| formula | space group | functional | remark | result |
|---|---|---|---|---|
| Ba3In2O6 (barium indium oxide) | #139 | HSE06 hybrid DFT | - | unit-cell volume 380.4 Å³; number of formula units Z 2 |
| L10 PdFe | - | CHGNet 0.3.0 (machine-learned potential) | doubtful: it relaxed to a cell whose proportions differ from the given one's by over 8% | unit-cell volume (Z = 1) 27.73 Å³; volume per atom 13.86 Å³ |
| TiMoTe4 | P-6m2 | rev-vdW-DF2 | - | unit-cell volume 158.0 Å³; number of atoms in the cell 6 |
| CsPN2 | #227 | DFT (PBEsol) | - | unit-cell volume 438.3 Å³; number of formula units Z 8 |